Computed values

DFT-PBEsol run on magnesium gallium selenide (MgGa2Se4) [P-42m, tetragonal] (remark: doubtful) finished: harmonic mean of the directional hole effective masses = 0.809 m₀